Mn3Rh4Si (I4/mmm) by r2SCAN => hull distance 0.0 meV atom⁻¹, atomization energy per atom 5.14 eV/atom, DOS at the Fermi level 0.54 per eV per atom, band value of the electronic specific heat coefficient 10.08 mJ/(mol K²), calculated density 9.28 g/cm^3
AuCuY2 (Amm2) by r2SCAN => hull distance 6 meV atom⁻¹, atomization energy per atom 4.48 eV/atom, DOS at the Fermi level 0.74 per eV per atom, band value of the electronic specific heat coefficient 6.92 mJ/(mol K²), calculated density 7.98 g/cm^3, heat of formation with spin-orbit effects included -0.619 eV/atom
Ir3NbW2 (P4/mmm) by r2SCAN => hull distance 62 meV atom⁻¹, atomization energy per atom 7.69 eV/atom, DOS at the Fermi level 0.53 per eV per atom, band value of the electronic specific heat coefficient 7.50 mJ/(mol K²), calculated density 18.89 g/cm^3, heat of formation with spin-orbit effects included -0.387 eV/atom
NiNpSe3Tl (P21/m) by r²SCAN+rVV10 => hull distance 53 meV atom⁻¹, atomization energy per atom 4.36 eV/atom, DOS at the Fermi level 0.30 per eV per atom, band value of the electronic specific heat coefficient 4.26 mJ/(mol K²), calculated density 7.50 g/cm^3, heat of formation with spin-orbit effects included -0.935 eV/atom
Y2RuIrIn (Imm2) by r2SCAN => hull distance 9 meV atom⁻¹, atomization energy per atom 5.47 eV/atom, DOS at the Fermi level 0.49 per eV per atom, band value of the electronic specific heat coefficient 5.80 mJ/(mol K²), calculated density 9.04 g/cm^3, heat of formation with spin-orbit effects included -0.655 eV/atom
As4NiRh (P21/c) by r2SCAN => hull distance 90 meV atom⁻¹, atomization energy per atom 3.93 eV/atom, DOS at the Fermi level 0.37 per eV per atom, band value of the electronic specific heat coefficient 5.22 mJ/(mol K²), calculated density 7.62 g/cm^3
MgPdRhY (F-43m) by r2SCAN => hull distance 51 meV atom⁻¹, atomization energy per atom 4.59 eV/atom, DOS at the Fermi level 0.50 per eV per atom, band value of the electronic specific heat coefficient 4.68 mJ/(mol K²), calculated density 7.39 g/cm^3
FeIr9Sc2 (P4/mmm) by r2SCAN => hull distance 27 meV atom⁻¹, atomization energy per atom 6.87 eV/atom, DOS at the Fermi level 0.86 per eV per atom, band value of the electronic specific heat coefficient 24.5 mJ/(mol K²), calculated density 17.75 g/cm^3, heat of formation with spin-orbit effects included -0.466 eV/atom
ordered Mg0.5Zn0.5Au (P4/mmm) by r2SCAN => hull distance 17 meV atom⁻¹, atomization energy per atom 2.92 eV/atom, DOS at the Fermi level 0.25 per eV per atom, band value of the electronic specific heat coefficient 1.16 mJ/(mol K²), calculated density 12.2 g/cm^3, heat of formation with spin-orbit effects included -0.421 eV/atom
AsS2Sc3 (P-3m1) by r2SCAN => hull distance 13 meV atom⁻¹, atomization energy per atom 5.42 eV/atom, DOS at the Fermi level 0.45 per eV per atom, band value of the electronic specific heat coefficient 6.36 mJ/(mol K²), calculated density 4.07 g/cm^3
FeRh5Zr6 (Cmmm) by r2SCAN => hull distance 65 meV atom⁻¹, atomization energy per atom 6.19 eV/atom, DOS at the Fermi level 0.78 per eV per atom, band value of the electronic specific heat coefficient 22.1 mJ/(mol K²), calculated density 8.83 g/cm^3
Ag4Ba3 (C2/m) by r2SCAN => hull distance 8 meV atom⁻¹, atomization energy per atom 2.78 eV/atom, DOS at the Fermi level 0.65 per eV per atom, band value of the electronic specific heat coefficient 10.78 mJ/(mol K²), calculated density 5.94 g/cm^3
Ni2PdCu5 (C2/m) by r2SCAN => hull distance 74 meV atom⁻¹, atomization energy per atom 4.09 eV/atom, DOS at the Fermi level 0.58 per eV per atom, band value of the electronic specific heat coefficient 10.88 mJ/(mol K²), calculated density 9.67 g/cm^3
CrSe6V2 (C2/m) by r²SCAN+rVV10 => hull distance 35 meV atom⁻¹, atomization energy per atom 4.09 eV/atom, DOS at the Fermi level 0.35 per eV per atom, band value of the electronic specific heat coefficient 7.38 mJ/(mol K²), calculated density 5.56 g/cm^3
AuNi6Y12 (Im-3) by r2SCAN => hull distance 30 meV atom⁻¹, atomization energy per atom 4.58 eV/atom, DOS at the Fermi level 1.04 per eV per atom, band value of the electronic specific heat coefficient 46.6 mJ/(mol K²), calculated density 5.98 g/cm^3, heat of formation with spin-orbit effects included -0.331 eV/atom
ErPt2Si2 (I4/mmm) by r2SCAN (remark: 4f levels left out) => hull distance 67 meV atom⁻¹, DOS at the Fermi level 0.52 per eV per atom, band value of the electronic specific heat coefficient 6.15 mJ/(mol K²), calculated density 12.08 g/cm^3, heat of formation with spin-orbit effects included -1.054 eV/atom
CrFe4Mo (F-43m) by r2SCAN => hull distance 203 meV atom⁻¹, atomization energy per atom 4.43 eV/atom, DOS at the Fermi level 0.56 per eV per atom, band value of the electronic specific heat coefficient 7.92 mJ/(mol K²), calculated density 8.03 g/cm^3
C2CeCo (Cc) by r2SCAN => hull distance 0.0 meV atom⁻¹, atomization energy per atom 6.31 eV/atom, DOS at the Fermi level 0.65 per eV per atom, band value of the electronic specific heat coefficient 6.16 mJ/(mol K²), calculated density 7.25 g/cm^3
CuGdGe (P63/mmc) by r2SCAN => hull distance 0.0 meV atom⁻¹, atomization energy per atom 4.65 eV/atom, DOS at the Fermi level 0.22 per eV per atom, band value of the electronic specific heat coefficient 1.59 mJ/(mol K²), calculated density 8.30 g/cm^3
GdMn12 (Imm2) by r2SCAN => hull distance 19 meV atom⁻¹, atomization energy per atom 3.30 eV/atom, DOS at the Fermi level 0.42 per eV per atom, band value of the electronic specific heat coefficient 12.7 mJ/(mol K²), calculated density 6.49 g/cm^3
AgGa2Y6 (Immm) by r2SCAN => hull distance 22 meV atom⁻¹, atomization energy per atom 4.11 eV/atom, DOS at the Fermi level 0.54 per eV per atom, band value of the electronic specific heat coefficient 11.43 mJ/(mol K²), calculated density 5.31 g/cm^3
Eu2PdGe (Amm2) by r2SCAN => hull distance 41 meV atom⁻¹, atomization energy per atom 3.82 eV/atom, DOS at the Fermi level 0.79 per eV per atom, band value of the electronic specific heat coefficient 7.40 mJ/(mol K²), calculated density 7.67 g/cm^3
Sc6GeSe3S2 (C2/m) by r2SCAN => hull distance 19 meV atom⁻¹, atomization energy per atom 5.27 eV/atom, DOS at the Fermi level 0.45 per eV per atom, band value of the electronic specific heat coefficient 12.7 mJ/(mol K²), calculated density 4.54 g/cm^3
Cu2Sc3Si4 (C2/m) by r2SCAN => hull distance 17 meV atom⁻¹, atomization energy per atom 4.95 eV/atom, DOS at the Fermi level 0.26 per eV per atom, band value of the electronic specific heat coefficient 5.58 mJ/(mol K²), calculated density 4.35 g/cm^3
Ru2GaAl (Fm-3m) by r2SCAN => hull distance 7 meV atom⁻¹, atomization energy per atom 5.27 eV/atom, DOS at the Fermi level 0.82 per eV per atom, band value of the electronic specific heat coefficient 7.68 mJ/(mol K²), calculated density 9.28 g/cm^3
Ce4SbTe3 (I4/mmm) by r²SCAN+rVV10 => hull distance 0.0 meV atom⁻¹, atomization energy per atom 5.09 eV/atom, DOS at the Fermi level 0.90 per eV per atom, band value of the electronic specific heat coefficient 17.04 mJ/(mol K²), calculated density 6.68 g/cm^3
AgAl2Au2Mg (P-3m1) by r2SCAN => hull distance 68 meV atom⁻¹, atomization energy per atom 3.48 eV/atom, DOS at the Fermi level 0.23 per eV per atom, band value of the electronic specific heat coefficient 3.24 mJ/(mol K²), calculated density 9.55 g/cm^3, heat of formation with spin-orbit effects included -0.397 eV/atom
LaO7Sr2Ti2 (Cm) by r²SCAN+U => hull distance 6 meV atom⁻¹, DOS at the Fermi level 0.06 per eV per atom, band value of the electronic specific heat coefficient 1.7 mJ/(mol K²), calculated density 5.49 g/cm^3
AuHfNZr (Cmcm) by r2SCAN => hull distance 0.0 meV atom⁻¹, atomization energy per atom 6.38 eV/atom, DOS at the Fermi level 0.28 per eV per atom, band value of the electronic specific heat coefficient 2.68 mJ/(mol K²), calculated density 12.67 g/cm^3, heat of formation with spin-orbit effects included -1.330 eV/atom
LaY2Cu (P4mm) by r2SCAN => hull distance 80 meV atom⁻¹, atomization energy per atom 4.06 eV/atom, DOS at the Fermi level 0.87 per eV per atom, band value of the electronic specific heat coefficient 8.16 mJ/(mol K²), calculated density 5.48 g/cm^3
BNiRh2Y (P4/mmm) by r2SCAN => hull distance 0.0 meV atom⁻¹, atomization energy per atom 5.91 eV/atom, DOS at the Fermi level 0.05 per eV per atom, band value of the electronic specific heat coefficient 0.60 mJ/(mol K²), calculated density 8.71 g/cm^3
Au3LaZn9 (C2/m) by r2SCAN => hull distance 99 meV atom⁻¹, atomization energy per atom 2.38 eV/atom, DOS at the Fermi level 0.40 per eV per atom, band value of the electronic specific heat coefficient 12.3 mJ/(mol K²), calculated density 9.98 g/cm^3, heat of formation with spin-orbit effects included -0.285 eV/atom